r²SCAN predicts that AuInCr4S8 (F-43m) has an incompressibility of 93 GPa.
r2SCAN+rVV10 gives ordered Ca3SbAs0.5P0.5 (P21/c) a valence-band separation E_v1 − E_v2 of 0.02 eV.
r²SCAN gives Na4RuH6 (R-3c) a G of 18.7 GPa, a Young modulus of 44.7 GPa, a Poisson coefficient of 0.19, a density of 2.49 g/cc, an incompressibility K of 24.2 GPa and a universal elastic anisotropy index of 1.3.
r²SCAN gives neutral Ti on the Mo site (site 4 of 4) in TiMo7 (P4/mmm) (32-site supercell, μ_Mo at the Mo-rich limit) an energy of formation of 0.50 eV.
HSE06 + spin-orbit coupling predicts that Ga2SiTe (I-42d) has a relaxation-time-normalized electrical conductivity of the undoped crystal parallel to the a axis at 900 K of 0.0038 ×10¹⁸ per Ω m s and a ratio of c-axis electrical conductivity to relaxation time at 900 K without doping of 0.0027 ×10¹⁸ per Ω m s.
r2SCAN+rVV10 gives C32H24Cl2Cu2N4O6 (P-1) a magnitude of the Cl quadrupole coupling constant of 9.62 MHz and a highest NQR transition frequency for Cl of 5.26 MHz.
HSE06 gives Ba2Ag2SeTeF2 (P4mm) ((100) plane strained biaxially by +1.5%) a theoretical min. direct gap of 2.064 eV, an energy relative to the unstrained structure of 2.835 meV per atom and a direction-averaged in-plane stress σ_ip (positive for tension) of 1.240 GPa.
r²SCAN predicts that a dilute V solute in Ni4Ge3Si (P21/m) (remark: it replaces Ni; with a chemical potential of -0.53 eV for the replaced atom) has a solution energy referenced to the solute's elemental chemical potential of 0.37 eV.
r²SCAN predicts that YPd (Cmcm) (uniaxial strain ε = -2.4% along [010]) has a lowest zone-center optical phonon frequency (negative if imaginary) of 92.28 cm-1.
r2SCAN+U gives LiMnGe2O6 (C2/c) an electron density-of-states effective mass of 2.2 m_e, an effective conduction band density of states (300 K) of 8.3e+19 per cm³, an energy separation to the next conduction band of the same spin of 1.55 eV, a m_h of 6.3 m_e, a density of states effective mass of holes of 8.4 m_e and a valence-band effective DOS at 300 K of 6.1e+20 per cm³.
r2SCAN+rVV10 predicts that K3La3CeS8 (R-3m) has a K-site V_zz of -1.24 ×10²¹ V/m², a K quadrupolar asymmetry parameter η_Q of 0.08, a magnitude of the K quadrupole coupling constant of 1.81 MHz, a highest NQR transition frequency for K of 0.908 MHz, a La-site V_zz of 7.78 ×10²¹ V/m² and a La quadrupolar asymmetry parameter η_Q of 0.28.
r²SCAN gives SrPtSi3 (I4mm) a DOS at the Fermi level (SOC included) of 0.28 per eV per atom.
r2SCAN+rVV10 gives C15H9F5N2O2 (P-1) an occupation n_2p per N atom of 3.7, an occupied N 2p band centre relative to the VBM of -5.72 eV, an occupation n_2p per F atom of 5.2 and an occupied F 2p band centre relative to the VBM of -6.56 eV.
r²SCAN gives LaPd2Au3 (P6/mmm) an average Bader volume of La of 22.0 Å3, an average Bader volume of Pd of 17.7 Å3 and an average Bader volume of Au of 20.6 Å3.
r2SCAN+rVV10 predicts that a Bi (0001) coating on NbC (001) (rock salt type) has an ideal work of separation (W_sep) of 0.680 J/m^2, a min(W_sep, 2γ_metal) of 0.622 J/m^2, a contact angle of 0 degrees and an interfacial distance of 2.91 Å.
mBJ predicts that 2H-InAgO2 has an electron effective mass m* of 0.39 m_e.
r2SCAN + spin-orbit coupling predicts that holes in BaHBr (P4/nmm) has a largest ratio of power factor to scattering time at 300 K of 5.6 ×10¹⁰ W/(m K² s), a largest ratio of power factor to scattering time at 600 K of 15 ×10¹⁰ W/(m K² s) and a largest ratio of power factor to scattering time at 900 K of 26 ×10¹⁰ W/(m K² s).
r2SCAN+U+rVV10 shifted to the HSE06 gap gives CoTcO4Cl (P-1) a theoretical absorption onset relative to the band gap of 0.21 eV, a direct optical absorption onset E_onset at 10 μm⁻¹ of 3.15 eV, a coefficient of direct absorption for 589 nm light of 0.00 per μm and a limiting efficiency of a 0.5-micrometre-thick solar cell based on the direct absorption spectrum of 9.0 %.
r²SCAN gives ZrNiCuAl (P63mc) an average QTAIM charge of Zr of 1.60 e, an average QTAIM charge of Ni of -1.78 e, an average QTAIM charge of Cu of -1.25 e and an average QTAIM charge of Al of 1.43 e.
r²SCAN predicts that CaCuF4 (I4/mcm) has a magnitude of the Cu quadrupole coupling constant of 76.2 MHz, a highest NQR transition frequency for Cu of 38.1 MHz, a F-site V_zz of 8.13 ×10²¹ V/m² and a F quadrupolar asymmetry parameter η_Q of 0.39.
r²SCAN predicts that RbHoO2 (R-3m) has a high-frequency dielectric constant ε_∞ of 3.46, a lattice contribution to the permittivity ε_latt of 10.9, a refractive index n of 1.86, a n_max − n_min of 0.099, a sub-bandgap reflectance of 0.091 and an optical polarizability of 7.24 Å³ per formula unit.
GAM gives HfNi6Ge6 (P6/mmm) (+1.5% equibiaxial strain in (0001), other strain components zero) a mean density of states in a window of roughly ±0.4 eV centred on E_F of 0.589 states/eV per atom, an energy relative to the unstrained structure of 6.137 meV per atom and a direction-averaged in-plane stress σ_ip (positive for tension) of 5.212 GPa.
r2SCAN+rVV10 gives a (001) slab of Zr5Te8 (C2/m) (terminated by Te over 2 Te) a WF of 5.15 eV.
r²SCAN predicts that Pt6In2B (Fm-3m) has a theoretical band gap with SOC of 0.00 eV.